First-principles data

Li2O2 [No. 12], conduction-band electrons by HSE06+SOC -> Seebeck coefficient at 600 K (doping 1e+18 per cm³) -658 μV/K, Seebeck coefficient at 600 K (doping 1e+19 per cm³) -460 μV/K, Seebeck coefficient at 600 K (doping 1e+20 per cm³) -265 μV/K, Seebeck coefficient at 600 K (doping 1e+21 per cm³) -95 μV/K
CaCl2F2 [No. 12] by r2SCAN+rVV10 -> mean electron effective mass 2.70 electron masses
Ac3SbN2 [No. 63] by r2SCAN+rVV10 -> hole mass (along b) 0.37 m_e, hole mass (along c) 0.61 m_e, hole mass (along a) 0.63 m_e
a-Si0.5Al0.25Ti0.25Ox by r2SCAN+rVV10 (remark: a learned potential made the glass; this method failed its lab check; its conductivities tend to be low) -> Allen-Feldman thermal conductivity (600 K) 1.11 W/(m K)
Cs2Co3FeF12 [R-3m] by r2SCAN+U -> states at the Fermi level 0.14 per eV per atom
post-perovskite MgGeO3 by PBEsol -> hole mass (harmonic mean over directions) 1.731 m_e
Pd(100) deposited on ThSiO4(110), lattice match 2 by r2SCAN+rVV10 (remark: this method failed a lab check: work of separation) -> work of separation 1.21 J/m²
Ba6Ga2O [No. 14] by r2SCAN -> electrons per atom (filled shells, O 2p) 5.3, band centre from the Fermi level (filled shells, O 2p) -3.87 eV